DFT results

According to HSE06, Al$_5$Ga (#5) has a cell volume V of 550.5 Å³ and a number of atoms in the cell of 24.
According to r2SCAN, Ta$_2$VWC$_3$ (#8) has a cell volume V (Z = 2) of 162.5 Å³.
According to PET-OMat-S (machine-learned potential), InNi2Sn (P4/mmm) has a cell volume V (Z = 1) of 63.18 Å³ and a volume per atom of 15.79 Å³.
According to LDA, CuGeP$_2$ (#122) has a cell volume V (16 atoms) of 287.6 Å³.
According to r2SCAN0, GaAsSSe$_3$ (#1) has a cell volume V (Z = 1) of 159.8 Å³.
At the PBEsol level, Li$_3$PbGaTe$_4$ (#215) shows a cell volume V (9 atoms) of 274.2 Å³.
According to r2SCAN+rVV10, CsI·2H$_2$O (#99) has a cell volume V of 153.0 Å³ and a number of atoms in the cell of 8.
At the MACE-MPA-0 (machine-learned potential) level, Mg2Co4AsP3 (Amm2) shows a cell volume V of 266.7 Å³ and a number of formula units Z of 2.
According to r2SCAN-L, Hf$_2$ZrAg (#123) has a cell volume V of 84.65 Å³ and a number of atoms in the cell of 4.
According to r2SCAN, Mn2YPN (No. 63) has a cell volume V of 278.4 Å³ and a number of atoms in the cell of 20.
According to HSE06, AlInGaBSb$_4$ (#6) has a cell volume V of 218.6 Å³, a number of atoms in the cell of 8 and a volume per atom of 27.32 Å³.
At the r2SCAN+rVV10 level, Ga$_4$As$_3$P (#215) shows a cell volume V of 174.9 Å³ and a number of formula units Z of 1.
At the PBEsol level, cubic perovskite CsYbCl3 (Pm-3m) (remark: doubtful) shows a cell volume V of 148.2 Å³ and a number of atoms in the cell of 5.
At the PBE level, PdSb2 (Pa-3) shows a cell volume V of 282.3 Å³ and a number of atoms in the cell of 12.
According to PET-OMat-S (machine-learned potential), Fe15Co (Pm-3m) has a cell volume V of 183.2 Å³ and a number of formula units Z of 1.
According to r2SCAN+rVV10, LaPtIn3 (I4mm) has a cell volume V (10 atoms) of 245.1 Å³ and a volume per atom of 24.51 Å³.
According to r2SCAN, VCu (Pm-3m) has a cell volume V (Z = 1) of 25.26 Å³.
According to r2SCAN, TiRhGe (#62) has a cell volume V of 181.0 Å³ and a number of atoms in the cell of 12.
At the r2SCAN level, LaAl$_2$ (lanthanum dialuminide) (#131) shows a cell volume V of 308.5 Å³ and a number of formula units Z of 4.
According to SevenNet-l3i5 (machine-learned potential), HfSe$_2$ (hafnium diselenide) (#225) has a cell volume V (Z = 4) of 285.1 Å³.
At the GFN1-xTB (tight binding) level, InAl$_3$As$_2$P$_2$ (#25) shows a cell volume V of 180.4 Å³ and a number of formula units Z of 1.
At the r2SCAN level, La$_2$Mn$_2$Co$_{15}$ (#166) shows a cell volume V (hexagonal axes, Z = 3) of 766.1 Å³.
According to PBEsol, LaCuOSe (lanthanum copper oxyselenide) (#129) has a cell volume V (8 atoms) of 139.4 Å³ and a volume per atom of 17.43 Å³.
According to PBEsol, CrCoPt$_6$ (#99) has a cell volume V of 113.8 Å³ and a number of atoms in the cell of 8.